First-principles data

cubic In4SbP3 in P-43m, no. 215 was studied in PBEsol, where its calculated density equals 5.074 g cm⁻³, its mean NN distance equals 2.597 Å, its unit-cell edge length a equals 6.042 Å, its average distance between P and its 4 nearest neighbours equals 2.577 Å and its average distance between Sb and its 4 nearest neighbours equals 2.743 Å. Within r²SCAN, rhombohedral K3PrS3 in R3c, no. 161 is found to have a calculated density of 3.00 g cm⁻³. orthorhombic Au2BrCl in Cmm2, no. 35 was studied in r2SCAN+rVV10, where its calculated density equals 8.13 g cm⁻³ and its cohesive energy Ec equals 2.80 eV atom⁻¹. rhombohedral Cr3Si11O16Se9 in R-3m, no. 166 was studied in r2SCAN+rVV10, where its calculated density equals 3.46 g cm⁻³, its energy above the convex hull of competing phases equals 35 meV per atom and its cohesive energy Ec equals 5.54 eV atom⁻¹. Within r²SCAN, triclinic NaCuMn2F8 in P-1, no. 2 is found to have a calculated density of 3.91 g cm⁻³, an energy above the convex hull of competing phases of 9 meV per atom and a cohesive energy Ec of 4.20 eV atom⁻¹. Within r²SCAN, Ce3Fe2Al13 in P-4m2 is found to have a calculated density of 4.37 g cm⁻³, an energy above the convex hull of competing phases of 146 meV per atom, a cohesive energy Ec of 4.02 eV atom⁻¹ and a density of states at the Fermi level of 0.53 per eV per atom. orthorhombic Pd6Be in I222, no. 23 was studied in r²SCAN, where its calculated density equals 10.67 g cm⁻³, its cohesive energy Ec equals 4.17 eV atom⁻¹ and its density of states at the Fermi level equals 1.258 per eV per atom. SrPb2F6 in I4/mmm was studied in r²SCAN, where its calculated density equals 6.71 g cm⁻³, its energy above the convex hull of competing phases equals 0 meV per atom and its cohesive energy Ec equals 4.53 eV atom⁻¹.